DFT results

| compound | symmetry | functional | SOC-corrected cohesive energy [eV atom⁻¹] |
|---|---|---|---|
| (H3O)2HfF6 | P-3m1 | r2SCAN+rVV10 | 4.34 |
| OsRb₂Cl₅F | I4mm, No. 107 | r2SCAN+rVV10 | 3.59 |
| AlCuIrNb | F-43m, No. 216 | r²SCAN | 5.60 |
| K₂WO₄ (potassium tungstate) | C2/m, No. 12 | r²SCAN | 5.32 |
| ZnPtNiTi | I-4m2, No. 119 | r²SCAN | 4.63 |
| HfP₂S₈ | C2/m, No. 12 | r2SCAN+rVV10 | 4.01 |